Computed values

When Mg2LiCd3Cu2 (space group C222, no. 21) is calculated with PBEsol, the cell volume (16 atoms) is 270.0 Å³. We ran HSE06 on ZnGaAlSiN4 (space group Pc, no. 7) and found that its unit-cell volume is 169.3 Å³, its number of formula units Z is 2 and its volume per atom is 10.58 Å³. When zirconium trisulfide (ZrS3) (space group P21/m, no. 11) is calculated with GFN1-xTB (tight binding) (remark: doubtful: it relaxed to a cell whose proportions differ from the given one's by over 8%), the volume of the unit cell (8 atoms) is 151.5 Å³ and the volume per atom is 18.94 Å³. When cubic Laves phase CaPd2 is calculated with r²SCAN, the unit cell volume (24 atoms) is 453.0 Å³. When lanthanum tungsten nitride (LaWN3) (space group Pmc21, no. 26) is calculated with LDA, the unit cell volume (10 atoms) is 124.9 Å³ and the volume per atom is 12.49 Å³. We ran PBEsol on La2Al4Si4ON (space group P4/mmm) and found that its cell volume is 208.5 Å³, its number of formula units Z is 1 and its volume per atom is 17.37 Å³. When body-centered cubic molybdenum is calculated with BLYP, the cell volume V (2 atoms) is 32.96 Å³ and the volume per atom is 16.48 Å³. When Eu (space group Im-3m) is calculated with vdW-DF3-opt2, the unit cell volume is 77.30 Å³ and the number of atoms in the cell is 2. When YLuPBi (space group R3m, no. 160) is calculated with PBE, the unit cell volume (hexagonal axes, 12 atoms) is 311.7 Å³ and the volume per atom is 25.98 Å³. We ran MACE-MPA-0 (machine-learned potential) on MgCu2SiTe3S (space group Pc, no. 7) and found that its unit-cell volume is 418.7 Å³ and its number of formula units Z is 2. We ran r²SCAN on Ba3Ge2C6H3 (space group P3m1, no. 156) and found that its unit cell volume is 230.7 Å³, its number of atoms in the cell is 14 and its volume per atom is 16.48 Å³. We ran r2SCAN+D4 on fluorite-type strontium fluoride and found that its unit cell volume (12 atoms) is 193.7 Å³. We ran r²SCAN on Sm2ScCoNiSi3 (space group Cmc21) and found that its cell volume V (Z = 4) is 585.3 Å³ and its volume per atom is 18.29 Å³. We ran MACE-MPA-0 (machine-learned potential) on YAgCuCd (space group F-43m) and found that its cell volume V (Z = 4) is 327.2 Å³. We ran r2SCAN+rVV10 on SnB2O3F2 (space group P31m, no. 157) and found that its unit cell volume is 81.76 Å³ and its number of atoms in the cell is 8. We ran rMS-RPBEl on Bi2O2Te (space group I4/mmm) and found that its cell volume V (Z = 2) is 205.3 Å³. We ran rev-vdW-DF2 on Al2TeSe (space group P3m1, no. 156) and found that its unit-cell volume (8 atoms) is 225.2 Å³. When aluminum telluride (Al2Te3) (space group Cc, no. 9) is calculated with r²SCAN, the conventional cell volume (20 atoms) is 650.6 Å³. We ran HSE06 on CsRb4Br5 (space group I4/mmm, no. 139) and found that its volume of the unit cell is 880.8 Å³ and its number of formula units Z is 2. We ran r²SCAN on Lu2TiO5 (space group C2/c, no. 15) and found that its volume of the unit cell (32 atoms) is 401.3 Å³. We ran r2SCAN+SOC on Ga2B2N2SbAs (space group Cm) and found that its volume of the conventional unit cell (Z = 2) is 222.1 Å³ and its volume per atom is 13.88 Å³. When Zn2AsCl (space group I-42d, no. 122) is calculated with r²SCAN, the unit cell volume is 372.6 Å³, the number of formula units Z is 4 and the volume per atom is 23.29 Å³. When NbFeIrGa (space group F-43m, no. 216) is calculated with r²SCAN, the unit cell volume (Z = 4) is 231.4 Å³. We ran rVV10 on FeNb2S6 (space group C2/m, no. 12) and found that its volume of the conventional unit cell (Z = 2) is 352.2 Å³.